- Ba2ZrVO6 (I4/mmm): r2SCAN+U mean force-constant self-term for Ba 119 N/m, mean force-constant self-term for Zr 327 N/m, mean force-constant self-term for V 306 N/m, mean force-constant self-term for O 158 N/m
- FeO₆Sr₂Ta (P2₁/c): r2SCAN+U mean force-constant self-term for Sr 102 N/m, mean force-constant self-term for Fe 238 N/m, mean force-constant self-term for Ta 501 N/m, mean force-constant self-term for O 189 N/m
- Co₂O₄Zn (Fd3̄m): r2SCAN+U mean force-constant self-term for Zn 189 N/m, mean force-constant self-term for Co 523 N/m, mean force-constant self-term for O 298 N/m
- Br₃InPb (P2₁/m): r2SCAN+rVV10 mean force-constant self-term for Pb 60 N/m, mean force-constant self-term for In 19 N/m, mean force-constant self-term for Br 34 N/m
- B₄Mn (Pnnm): r²SCAN mean force-constant self-term for Mn 403 N/m, mean force-constant self-term for B 281 N/m
- GaK₃S₃ (P2₁/c): r2SCAN+rVV10 mean force-constant self-term for K 33 N/m, mean force-constant self-term for Ga 188 N/m, mean force-constant self-term for S 100 N/m
- MgCu2-type SrAl2 (Fd-3m): r²SCAN mean force-constant self-term for Sr 77 N/m, mean force-constant self-term for Al 61 N/m
- geikielite (MgO₃Ti): r²SCAN mean force-constant self-term for Mg 159 N/m, mean force-constant self-term for Ti 405 N/m, mean force-constant self-term for O 223 N/m
- half-Heusler GeNiTi (F4̄3m): r²SCAN mean force-constant self-term for Ti 187 N/m, mean force-constant self-term for Ni 190 N/m, mean force-constant self-term for Ge 178 N/m
- O₅TaV (P2₁/c): r²SCAN mean force-constant self-term for Ta 464 N/m, mean force-constant self-term for V 792 N/m, mean force-constant self-term for O 246 N/m
- Ca3Mg2Cu2As4 (P-3m1): r²SCAN mean force-constant self-term for Ca 67 N/m, mean force-constant self-term for Mg 103 N/m, mean force-constant self-term for Cu 73 N/m, mean force-constant self-term for As 117 N/m
- NaO₄PrTi (P4/nmm): r²SCAN mean force-constant self-term for Na 36 N/m, mean force-constant self-term for Pr 215 N/m, mean force-constant self-term for Ti 485 N/m, mean force-constant self-term for O 189 N/m
- AgBiIn₄S₈ (R3m): r²SCAN mean force-constant self-term for Ag 47 N/m, mean force-constant self-term for Bi 132 N/m, mean force-constant self-term for In 114 N/m, mean force-constant self-term for S 109 N/m
- Ba₂O₂Se₂Sn (I4/mmm): r²SCAN mean force-constant self-term for Ba 96 N/m, mean force-constant self-term for Sn 192 N/m, mean force-constant self-term for O 78 N/m, mean force-constant self-term for Se 99 N/m
- BaLaMnNbO₆ (P1): r2SCAN+U mean force-constant self-term for Ba 127 N/m, mean force-constant self-term for La 151 N/m, mean force-constant self-term for Mn 136 N/m, mean force-constant self-term for Nb 447 N/m, mean force-constant self-term for O 158 N/m
- BiO₃Sc (R3c): r²SCAN mean force-constant self-term for Bi 182 N/m, mean force-constant self-term for Sc 250 N/m, mean force-constant self-term for O 152 N/m
- Ba₂Fe₃O₈Y (P4/mmm): r2SCAN+U mean force-constant self-term for Ba 130 N/m, mean force-constant self-term for Y 172 N/m, mean force-constant self-term for Fe 259 N/m, mean force-constant self-term for O 157 N/m
- antiperovskite AlCDy₃: r²SCAN mean force-constant self-term for Dy 117 N/m, mean force-constant self-term for Al 53 N/m, mean force-constant self-term for C 136 N/m
- YSc2AlS6 (R3): r²SCAN mean force-constant self-term for Y 140 N/m, mean force-constant self-term for Sc 133 N/m, mean force-constant self-term for Al 101 N/m, mean force-constant self-term for S 117 N/m
- B₆Ba₇O₁₈Pd (R3̄): r²SCAN mean force-constant self-term for Ba 106 N/m, mean force-constant self-term for Pd 503 N/m, mean force-constant self-term for B 584 N/m, mean force-constant self-term for O 284 N/m
- Cr₂O₆U (P3̄1m): r2SCAN+U mean force-constant self-term for Cr 339 N/m, mean force-constant self-term for U 529 N/m, mean force-constant self-term for O 194 N/m
- Ba₂IrMgO₆ (Fm3̄m): r²SCAN mean force-constant self-term for Ba 114 N/m, mean force-constant self-term for Mg 126 N/m, mean force-constant self-term for Ir 741 N/m, mean force-constant self-term for O 182 N/m
- BaO₉V₄ (P2/c): r2SCAN+U mean force-constant self-term for Ba 58 N/m, mean force-constant self-term for V 440 N/m, mean force-constant self-term for O 229 N/m
- N₄TaTi₄ (I4/m): r²SCAN mean force-constant self-term for Ti 222 N/m, mean force-constant self-term for Ta 277 N/m, mean force-constant self-term for N 253 N/m